First-principles data

[r2SCAN meta-GGA] CsK2MgF5 (cesium potassium magnesium fluoride) (Immm, no. 71): electron density of states mass = 0.60 m_e, effective density of conduction states at 300 K = 1.2e+19 per cm³, distance to the next conduction band = 1.90 eV, hole mass = 9.7 m_e, hole density of states mass = 17 m_e, effective density of valence states at 300 K = 1.8e+21 per cm³
[r2SCAN meta-GGA] PuB4O8 (C2/c): mean electron mass = 30.00 m_e
[r²SCAN+U] perovskite NiNaF3: largest spin moment within a sphere = 1.74 μB, mean spin splitting in the top 1 eV of filled states = 0.008 eV, mean spin splitting in the bottom 1 eV of empty states = 0.003 eV, best other order less best altermagnet = 6.3 meV per magnetic atom; vs measured: ordered moment 2.2 μB (perovskite, for Ni, neutron diffraction)
[DFT (PBEsol)] Co-Ru-Ag-Cu compound CoRuAgCu (Pmm2, no. 25): energy of formation = 0.4 eV/atom